Crystal, Symmetry, Functional, Result
tetragonal TaTlCs2Se4, I-42m, TM, volume of the conventional unit cell 573.0 Å³; number of atoms in the cell 16
rhombohedral BiCsS2, R3m, hybrid DFT (HSE06), "unit cell volume (hexagonal axes, Z = 3) 366.9 Å³"
covellite CuS, P63/mmc, "MACE-MPA-0 (a learned potential that was trained on PBE), at its own relaxed structure and not DFT's", volume of the conventional unit cell 205.6 Å³; number of atoms in the cell 12
HfRuFeSi, Imm2, TM, unit cell volume (8 atoms) 108.1 Å³; volume per atom 13.51 Å³
cubic IrB, F-43m, DFT (r2SCAN), conventional cell volume (8 atoms) 103.4 Å³
monoclinic SiO2, C2/c, DFT (r2SCAN), unit cell volume (Z = 8) 430.6 Å³
Zn2SiGeP4, I-4, HSE12s, unit cell volume (16 atoms) 313.7 Å³
TiHf2NbSi4, Pmmm, DFT-PBEsol, unit cell volume 127.1 Å³; number of formula units Z 1
rhombohedral Cu2Sr3P2Se, R-3m, r2SCAN+rVV10, conventional cell volume (hexagonal axes) 544.6 Å³; number of atoms in the cell 24
cubic SnNiLi, F-43m, DFT (r2SCAN), cell volume 206.3 Å³; number of formula units Z 4; volume per atom 17.19 Å³
rhombohedral AgAuMgLa, R3m, MS-PBEl, unit cell volume (hexagonal axes) 282.8 Å³; number of formula units Z 3
trigonal Ni2Ge3, P-3m1, DFT-PBE, unit cell volume 75.40 Å³; number of atoms in the cell 5